First-principles data

Calculations on As2 Bi3 O10 in P-1 with r2SCAN meta-GGA yield an As 4p orbital occupancy per atom of 1.2, a mean energy of the filled arsenic 4p states measured from the valence band edge of -4.77 eV, an O 2p orbital occupancy per atom of 4.9 and a mean energy of the filled oxygen 2p states measured from the valence band edge of -2.50 eV. Calculations on Cu2 Mn3 O8 in C2 with r2SCAN+U yield a Cu 3d orbital occupancy per atom of 9.2, a mean energy of the filled copper 3d states measured from the valence band edge of -3.23 eV, a Mn 3d orbital occupancy per atom of 4.8, a mean energy of the filled manganese 3d states measured from the valence band edge of -4.00 eV, an O 2p orbital occupancy per atom of 5.0 and a mean energy of the filled oxygen 2p states measured from the valence band edge of -3.12 eV.